According to DFT-r2SCAN, Sr8RhSi2O14 (C2) has a formation energy of -2.95 eV/atom.

At the r2SCAN+rVV10 level, a P2_13 ZrOS(110)/F-43m InSb(110) junction shows a work of separation of 0.42 J/m², a shortest distance across of 2.48 Å and an interface dipole of 0.22 eV.

At the DFT-HSE06 level, Ag2HgSnTe4 (I-42m) shows a theoretical smallest direct gap of 0.260 eV.

At the r2SCAN+rVV10 level, a P6/mmm TaB2(10-11)/P6_3/mmc Hf3Al3C5(0001) junction shows a work of separation of 2.95 J/m², a shortest distance across of 2.14 Å and a contact potential of 1.26 eV.